[r2SCAN+U] K4PdPu3O12 (potassium palladium plutonium oxide) (No. 229): Pu–O nearest-neighbor distance = 1.96 Å, Pd–O nearest-neighbor distance = 2.24 Å, K–O nearest-neighbor distance = 2.97 Å
[r²SCAN] intermetallic Co5Ni (No. 65): dNN(Co–Co) = 2.47 Å, Co–Ni nearest-neighbor distance = 2.47 Å
[r2SCAN+rVV10] K3Tm2BiTe6 (potassium thulium bismuth telluride) (No. 12): Tm–Te nearest-neighbor distance = 3.06 Å, Bi–Te nearest-neighbor distance = 3.13 Å, K–Te nearest-neighbor distance = 3.44 Å
[r2SCAN+rVV10] C10H18CuN4O14P4 (P-1): Cu–O nearest-neighbor distance = 1.92 Å
[r2SCAN+rVV10] TlAsP2Se6 (No. 4): P–Se nearest-neighbor distance = 2.12 Å, As–Se nearest-neighbor distance = 2.47 Å, Tl–Se nearest-neighbor distance = 3.27 Å
[r²SCAN] Sr2TaNiS5 (strontium tantalum nickel sulfide) (No. 4): Ni–S nearest-neighbor distance = 2.19 Å, Ta–S nearest-neighbor distance = 2.37 Å, Sr–S nearest-neighbor distance = 2.89 Å
[r2SCAN+rVV10] SrLa5P6 (C2/m): La–P nearest-neighbor distance = 2.96 Å, Sr–P nearest-neighbor distance = 3.10 Å
[r²SCAN] intermetallic Mg2ZrPd (No. 216): Mg–Pd nearest-neighbor distance = 2.89 Å, Mg–Zr nearest-neighbor distance = 2.89 Å
[r²SCAN] MgPd9Ga2 (P4/mmm): Pd–Ga nearest-neighbor distance = 2.73 Å, dNN(Pd–Pd) = 2.73 Å, Mg–Pd nearest-neighbor distance = 2.76 Å
[r²SCAN] Ti2AgSn (P4/mmm): Ag–Sn nearest-neighbor distance = 2.91 Å, dNN(Ti–Ti) = 2.91 Å
[r²SCAN] La5In3Br (lanthanum indium bromide) (No. 193): La–Br nearest-neighbor distance = 3.15 Å, La–In nearest-neighbor distance = 3.36 Å
[r²SCAN] Li5PaS5 (C2/m): Li–S nearest-neighbor distance = 2.43 Å, Pa–S nearest-neighbor distance = 2.60 Å